DFT results

We ran r2SCAN+U on Rb2NaNiF6 (space group I4/mmm, tetragonal) and found that its enthalpy of formation is -2.67 eV atom⁻¹.
When BaNi2Si (space group R-3m) is calculated with MACE-MPA-0 (machine-learned potential), the enthalpy of formation is -0.43 eV atom⁻¹.